Computed values

- trigonal In2Sb2B3N3Te6 (0001) surface [P3, trigonal]: r2SCAN+rVV10 surface energy σ 0.1 J/m²
- orthorhombic CaY4Bi5 [Immm, orthorhombic]: r2SCAN+rVV10 minimum Y–Bi interatomic distance 3.12 Å, minimum Ca–Bi interatomic distance 3.16 Å
- rhombohedral CaGa2As2O7 [R32, rhombohedral]: DD-RSH-CAM calculated smallest valence-to-conduction band gap at the same k-point 7.219 eV
- tetragonal Hf2TiNbN4 [P4/mmm, tetragonal]: r2SCAN average volume per atom 11 Å³ per atom
- hexagonal Zr4ZnGaN2 [P-6m2, hexagonal]: r2SCAN EFG Vzz (Zn) -11.0 ×10²¹ V/m², Zn quadrupolar asymmetry parameter ηQ 0.00, unsigned quadrupole coupling constant (QCC) of Zn 32.3 MHz, highest pure quadrupole resonance frequency of zinc 9.69 MHz, EFG Vzz (Ga) -16.4 ×10²¹ V/m², Ga quadrupolar asymmetry parameter ηQ 0.00
- brannerite-type MgV2O6 [C2/m, monoclinic]: r2SCAN magnetic moment 0.0 Bohr magnetons per atom
- trigonal ZnHfN2 [P3m1, trigonal]: PET-OMAD-S+D3(BJ) (machine-learned potential) E_form -1.2 eV per atom
- rhombohedral ordered Ge0.5Sn0.5S0.5Te0.5 [R3m, rhombohedral]: PBEsol E_form -0.3 eV per atom
- Pd4Pt5In4 [I4/m]: r2SCAN elastic stiffness constant C11 216 GPa, elastic stiffness constant C12 151 GPa, elastic stiffness constant C13 153 GPa, elastic stiffness constant C33 221 GPa, elastic stiffness constant C44 62.6 GPa, elastic stiffness constant C66 52.3 GPa
- orthorhombic La5CoAu2N [Cmc2_1, orthorhombic]: r2SCAN Au 5d orbital occupancy per atom 9.6, Au 5d-band center vs. EF (occupied states) -4.88 eV, N 2p orbital occupancy per atom 3.8, N 2p-band center vs. EF (occupied states) -3.18 eV
- triclinic C6H12N2O7P2 [P-1, triclinic]: r2SCAN+rVV10 shear elastic modulus 11.5 GPa, Young's modulus (Y) 30.4 GPa, Poisson ratio 0.32, crystallographic density Dx 1.82 g/cm³, inverse volume compressibility 26.4 GPa, universal elastic anisotropy (AU) 5.0
- tetragonal In2AlAs3 [I-4m2, tetragonal], for T = 300 K: r2SCAN+rVV10 cutoff frequency for 50% of the phonon heat transport in 100 nm grains 58 1/cm, cutoff frequency for 90% of the phonon heat transport in 100 nm grains 140 1/cm
- tetragonal BaAl2Po4 [I422, tetragonal]: PET-MAD-S 1.6 (machine-learned potential) Hill-averaged shear modulus GH 13.50 GPa, isotropic Young's modulus in the Voigt–Reuss–Hill (VRH) scheme 33.52 GPa, elastic tensor component C11 31.96 GPa, elastic tensor component C12 14.81 GPa, elastic tensor component C13 13.08 GPa, elastic tensor component C33 52.06 GPa
- tetragonal Ta4FeZn [P4/mcc, tetragonal]: r2SCAN N(EF) 0.77 per eV per atom
- rhombohedral Sr2RhAl [R3m, rhombohedral]: r2SCAN elastic tensor component C13 10.10 GPa, elastic tensor component C33 35.61 GPa, elastic tensor component C44 4.41 GPa, isotropic Poisson ratio (VRH) 0.355, polycrystalline P-wave velocity 3.226 km s⁻¹, speed of sound (shear waves, polycrystal) 1.527 km s⁻¹
- β-Ge3N4 [P63/m], Ce on Ge's site, in equilibrium with the phases into which the crystal would decompose: r2SCAN with HSE06 band edges formation energy E_f of the defect with charge +3 for a Fermi level at the top of the valence band 1.61 eV, formation energy E_f of the defect with charge +1 for a Fermi level at the top of the valence band 2.10 eV, formation energy E_f of the defect with charge 0 for a Fermi level at the top of the valence band 2.65 eV, formation energy E_f of the defect with charge -1 for a Fermi level at the top of the valence band 5.92 eV, formation energy E_f of the defect with charge -2 for a Fermi level at the top of the valence band 10.27 eV
- monoclinic Ni3Rh7 [C2/m, monoclinic]: r2SCAN volume magnetization μ0M 0.57 T, P(EF) -16 %
- monoclinic ordered CaLi4As1.5P0.5 [Pm, monoclinic]: PET-OMat-S (machine-learned potential) average volume per atom 18 Å³ per atom
- chalcopyrite AgAlS2 [I-42d], +2.4% biaxial strain in the (001) plane, other dimensions held: PET-OMAD-S (machine-learned potential) strain energy Es 10.84 meV/atom, mean in-plane stress σ∥ (positive = tensile) 3.262 GPa
- Sc2O3 [R-3c], Ca on Sc's site: r2SCAN, against HSE06's band edges defect luminescence band maximum 3.82 eV, classical energy barrier to non-radiative capture at the defect 3.11 eV
- orthorhombic Sc3RhCu [Cmcm, orthorhombic]: r2SCAN average volume per atom 19 Å³ per atom
- monoclinic C8H16N2O2S2 [P2_1/c, monoclinic]: r2SCAN+rVV10 electron effective mass along [010] 1.7 m₀, conduction-band effective mass along a 6.9 m₀
- Fd-3m ZnRh2O4(110) on Pm-3m BaSnO3(110), fit 2: r2SCAN+rVV10 with HSE06 band edges band offset VBM(film) − VBM(substrate) 1.53 eV, band offset CBM(film) − CBM(substrate) 1.88 eV
- CsTbS2 [R-3m], electrons: r2SCAN with spin–orbit coupling maximum PF/τ at 300 K 11 ×10¹⁰ W/(m K² s), maximum PF/τ at 600 K 31 ×10¹⁰ W/(m K² s), maximum PF/τ at 900 K 55 ×10¹⁰ W/(m K² s)